Simulation summary

Compound	Symmetry	System	Theory	Remark	Formation energy (E_F = E_g/2) [eV]
karrooite (MgTi2O5)	Cmcm	interstitial H, in the growth that favours it most	r2SCAN with HSE06 band edges	further charges may be stable	-0.10
SmOF	R-3m	C on O's site, in the growth that favours it most	r2SCAN with HSE06 band edges	further charges may be stable	3.88
AuAsO4	C2/c	Mo on As's site, in equilibrium with the phases into which the crystal would decompose	r2SCAN with HSE06 band edges	-	1.15
cubic BAs	No. 216	As_i defect, growth conditions most conducive to defect formation	r2SCAN with HSE06 band edges	-	8.28
HfAs2O7	No. 14	V_O defect, 4e position (0.46, 0.07, 0.36), grown under conditions most conducive to this defect	r2SCAN with HSE06 band edges	further charges may be stable	1.10
ordered Ge0.3125Si0.6875	No. 1	P_Ge defect, Wyck. 1a, frac. coords. 0.0 0.87 0.37, most defect-favoring growth limit	r2SCAN with HSE06 band edges	further charges may be stable	0.44
Ta3LiO8	No. 15	V_Li defect, growth conditions most conducive to defect formation	r2SCAN with HSE06 band edges	further charges may be stable	0.85
Bi2WO6	Aea2	Bi vacancy, in the growth that favours it most	r2SCAN with HSE06 band edges	By its imaginary polar vibration the perfect crystal would distort at 0 K, and these numbers are for the undistorted form	3.14
BaZn(BO3)F	P-6	Zn vacancy, in the growth that favours it most	r2SCAN with HSE06 band edges	-	1.77
monoclinic Ga2S3	Cc	Zn on Ga's site, site 4a at 0.16 0.4 0.49, in the growth that favours it most	r2SCAN with HSE06 band edges	further charges may be stable	0.29
Ga7AlP8	F-43m	Ga vacancy, site 4a at 0 0 0, in the growth that favours it most	r2SCAN with HSE06 band edges	further charges may be stable	2.99
BeSiP2	I-42d	Al on Si's site, in the growth that favours it most	r2SCAN with HSE06 band edges	-	0.39
BeMgSi2P4	No. 82	Tb_Mg defect, growth conditions most conducive to defect formation	r2SCAN with HSE06 band edges	-	1.92
SnZnSbAs	No. 9	Sn_Zn defect, growth conditions most conducive to defect formation	r2SCAN+rVV10 with HSE06 band edges	further charges may be stable	0.96
luzonite-type In0.25Ga0.75As	-	As_In defect, growth conditions most conducive to defect formation	r2SCAN+rVV10 with HSE06 band edges	-	1.22
Al4Y2Sr6O15	No. 5	Si_Al defect, 4c site (0.01, 0.5, 0.23), most favorable growth conditions for this defect	r2SCAN with HSE06 band edges	further charges may be stable	-0.88
ordered MoSe0.5S1.5	No. 156	N_Se defect, growth conditions most conducive to defect formation	r2SCAN+rVV10 with HSE06 band edges	-	1.10
SrTe2F10	No. 15	F_i defect, growth conditions most conducive to defect formation	r2SCAN+rVV10 with HSE06 band edges	-	0.61
LuNaS2	No. 166	Gd_Na defect, growth conditions most conducive to defect formation	r2SCAN with HSE06 band edges	further charges may be stable	-1.90
CuBaSeF	No. 129	V_Se defect, growth conditions most conducive to defect formation	r2SCAN with HSE06 band edges	-	2.38
SnHgAg2Te2S2	No. 5	La_Hg defect, growth conditions most conducive to defect formation	r2SCAN+rVV10 with HSE06 band edges	-	1.47
Al2SiTe	I-42d	Ce on Al's site, in the growth that favours it most	r2SCAN+rVV10 with HSE06 band edges	-	3.20
Ba3S4I2	C2/c	O on I's site, in equilibrium with the phases into which the crystal would decompose	r2SCAN+rVV10 with HSE06 band edges	further charges may be stable	2.41
ZnGaAlO4	Imma	Si on Al's site, in the growth that favours it most	r2SCAN with HSE06 band edges	-	-0.26